As measured, CeAl2 (Fd-3m) has an ordered moment of 0.8 μB (for Ce, approximate amplitude of sinusoidally modulated moment (spin density wave)). We ran rVV10 on CeAl2 [Fd-3m] and found that its spin moment per Ce atom is 0.74 μB.